[DFT (r2SCAN)] NaY2CuS4 (space group Cmcm): net moment m per formula unit = 0.00 μ_B
[DFT (PBE)] VNi (space group P4/mmm): total spin moment = 0.00 μB/formula unit